{"formula": "Pt4Si", "sg": "I4/m", "xc": "DFT-HSE06", "density of states within about 0.2 eV of the Fermi energy [states/eV per atom]": 0.425, "C11 [GPa]": 321.4, "C12 [GPa]": 232.5, "C13 [GPa]": 124.4, "C33 [GPa]": 267.3, "C44 [GPa]": 6.37}
{"formula": "Ca3C3Br2", "sg": "Cmcm", "xc": "r2SCAN + spin-orbit coupling", "magnitude of the valence-band spin splitting [meV]": 0.00, "spin-splitting parameter α of the valence band [eV Å]": 0.00, "conduction-band spin splitting Δc [meV]": 0.00, "SOC-induced spin-splitting parameter α (conduction band) [eV Å]": 0.00}
{"formula": "SrNi2As2", "sg": "I4/mmm", "xc": "r2SCAN+rVV10", "bulk elastic modulus [GPa]": 62}
{"formula": "L11 PdAg", "xc": "DFT-r2SCAN", "Im ε_inter at ħω = 3 eV": 9.9, "Im ε_inter at ħω = 5 eV": 4.5}
{"formula": "La6OsO12", "sg": "R-3", "xc": "DFT-r2SCAN", "Os magnetic moment [Bohr magnetons]": 0.90}
{"formula": "CaAu5Al", "sg": "I-4m2", "xc": "DFT-r2SCAN", "remark": "elastically unstable", "elastic stiffness C11 [GPa]": 70.7, "elastic stiffness C12 [GPa]": 170, "elastic stiffness C13 [GPa]": 87.2, "elastic stiffness C33 [GPa]": 200, "elastic stiffness C44 [GPa]": 12.1, "elastic stiffness C66 [GPa]": 28.9}
{"formula": "Rh3Sb2As2", "sg": "P2_1/c", "xc": "DFT-r2SCAN", "Rh 4d projected DOS at the Fermi level (states/eV per Rh atom)": 0.60, "Sb 5s projected DOS at the Fermi level (states/eV per Sb atom)": 0.084, "Sb 5p projected DOS at the Fermi level (states/eV per Sb atom)": 0.38, "As 4s projected DOS at the Fermi level (states/eV per As atom)": 0.055, "As 4p projected DOS at the Fermi level (states/eV per As atom)": 0.41}
{"formula": "BaCa2Si3O9", "sg": "P-1", "xc": "DFT-r2SCAN", "principal component of the electric field gradient at the barium site [×10²¹ V/m²]": 15.5, "ηQ(Ba)": 0.85, "Ba quadrupolar coupling constant CQ (absolute value) [MHz]": 88.6, "highest nuclear quadrupole resonance frequency of barium [MHz]": 49.3}
{"formula": "Cu2Al2SeS3", "sg": "C2", "xc": "DFT-r2SCAN", "position of the strongest infrared absorption band [cm^-1]": 437, "intensity of the strongest IR band [km/mol]": 746, "infrared intensity sum [km/mol]": 2541, "highest polar LO phonon frequency [cm^-1]": 484}
{"formula": "AmI3", "sg": "P63/m", "xc": "v2-sregTM", "largest single-site spin moment (m_max) [Bohr magnetons]": 6.278}
{"formula": "YPtGa2Al4", "sg": "P4/mmm", "xc": "DFT-r2SCAN", "plasma frequency [eV]": 4.41, "Fermi-surface rms average of vF [×10⁵ m/s]": 8.58, "resistivity–mean free path product (ρλ) [×10⁻¹⁶ Ω m²]": 23.0, "lowest plasma frequency ωp [eV]": 4.20, "maximum plasma energy ħω_p [eV]": 4.52, "ρ × λ (best axis) [×10⁻¹⁶ Ω m²]": 22.9}
{"formula": "alpha-Mg3Sb2", "case": "H interstitial", "xc": "r2SCAN+rVV10 with HSE06 band edges", "(−/+) thermodynamic transition level above the valence band edge [eV]": 0.17, "(−/+) thermodynamic transition level below the conduction band edge [eV]": 0.45}
{"formula": "Au3ScO6", "sg": "P-1", "case": "O-site C, site 2i at 0.18 0.14 0.65, in equilibrium with the phases into which the crystal would decompose", "xc": "r2SCAN with HSE06 band edges", "remark": "further charges may be stable", "formation energy in the 0 charge state with the Fermi level at the valence band maximum [eV]": 7.21, "formation energy in the -1 charge state with the Fermi level at the valence band maximum [eV]": 8.79, "formation energy in the -2 charge state with the Fermi level at the valence band maximum [eV]": 10.83}
{"formula": "Fe7Co", "sg": "Immm", "xc": "DFT-r2SCAN", "Fe 3d projected DOS at the Fermi level (states/eV per Fe atom)": 0.55, "Co 3d projected DOS at the Fermi level (states/eV per Co atom)": 0.22}
{"formula": "a-SiO2/largely crystalline HfO2 with a mixed BiO_x–ScO_x layer (50% Bi, 50% Sc, dose 3.6×10¹⁴ cations/cm²)", "xc": "DFT-r2SCAN", "remark": "a learned potential made the glass; this method failed its lab check", "threshold voltage shift ΔVth [V]": -0.332, "increase in stack thickness [Å]": 1.365, "energy per cation relative to the crystalline oxide [eV]": -0.220}
{"formula": "Ta2W", "sg": "P-3m1", "xc": "DFT-r2SCAN", "plasma frequency [eV]": 6.80, "Fermi-surface rms average of vF [×10⁵ m/s]": 5.64, "resistivity–mean free path product (ρλ) [×10⁻¹⁶ Ω m²]": 6.57, "lowest plasma frequency ωp [eV]": 6.60, "maximum plasma energy ħω_p [eV]": 6.90, "ρ × λ (best axis) [×10⁻¹⁶ Ω m²]": 6.35}
{"formula": "double perovskite Ca2InTaO6", "xc": "r2SCAN+rVV10", "bulk elastic modulus [GPa]": 169}
{"formula": "In3TaO7", "sg": "P-1", "xc": "DFT-r2SCAN", "distance between the nearest tantalum and oxygen atoms [Å]": 1.93, "distance between the nearest indium and oxygen atoms [Å]": 2.05}
{"formula": "AgAl5Te8", "sg": "P-42m", "case": "electrons", "xc": "r2SCAN + spin-orbit coupling", "(S²σ/τ)_max at T = 300 K [×10¹⁰ W/(m K² s)]": 14, "(S²σ/τ)_max at T = 600 K [×10¹⁰ W/(m K² s)]": 42, "(S²σ/τ)_max at T = 900 K [×10¹⁰ W/(m K² s)]": 74}
{"formula": "Ni4(PO4)3", "sg": "I-42d", "xc": "DFT-HSE06", "theoretical electronic band gap [eV]": 0.00}
{"formula": "ZrO2(110) (Fm-3m) covered by CdZnTe2(112) (P-4m2) [zincblende (110)]", "xc": "r2SCAN+rVV10 with HSE06 band edges", "valence band offset Ev(CdZnTe2) − Ev(ZrO2) [eV]": 2.67, "conduction band offset Ec(CdZnTe2) − Ec(ZrO2) [eV]": -0.80}
{"formula": "BaGa2O4", "sg": "P6_322", "case": "electron transport", "xc": "HSE06 + spin-orbit coupling", "Seebeck coefficient (1e+18 cm⁻³ doping, 900 K) [uV/K]": -515, "Seebeck coefficient (1e+19 cm⁻³ doping, 900 K) [uV/K]": -319, "Seebeck coefficient (1e+20 cm⁻³ doping, 900 K) [uV/K]": -141}
{"formula": "RuAl3", "sg": "C2/c", "xc": "DFT-r2SCAN", "density of states within about 0.2 eV of the Fermi energy [states/eV per atom]": 0.641}
{"formula": "NaLiReCl6", "sg": "P-31c", "xc": "DFT-r2SCAN", "electron density-of-states effective mass [m_0]": 11, "effective density of states at the conduction band edge at 300 K [cm^-3]": 9.3e+20, "separation between the lowest conduction band and the next one of the same spin [eV]": 0.00, "hole effective mass [m_0]": 6.4, "valence band DOS mass [m_0]": 6.0, "effective density of states in the valence band at 300 K [cm^-3]": 3.7e+20}